Computed values

| formula | symmetry | functional | result |
|---|---|---|---|
| hexagonal Zr₂S | P6₃/mmc | PET-OMAD-S (machine-learned potential) | conventional cell volume (6 atoms) 118.2 Å³ |
| trigonal CsSbP₂O₈ | P3̄ | optB88-vdW | volume of the conventional unit cell 189.1 Å³; number of atoms in the cell 12; volume per atom 15.76 Å³ |
| trigonal Mo₂Ru₃ | P3m1 | PBEsol | unit cell volume 141.5 Å³; number of atoms in the cell 10 |
| KMnF4 | P-1 | r2SCAN+U+rVV10 | unit-cell volume (Z = 1) 83.28 Å³ |
| tetragonal Ti₅Mo | P4/mmm | r2SCAN+SOC | unit-cell volume 101.3 Å³; number of atoms in the cell 6 |
| Zn2NiO3 | P-3m1 | r2SCAN+U | volume of the conventional unit cell (Z = 1) 57.18 Å³; volume per atom 9.530 Å³ |
| KSc2InSe4 | P63/mmc | r2SCAN+rVV10 | unit cell volume 405.0 Å³; number of atoms in the cell 16; volume per atom 25.31 Å³ |
| double perovskite barium nickel tungstate | - | rev-vdW-DF2 | unit cell volume 524.8 Å³; number of formula units Z 4 |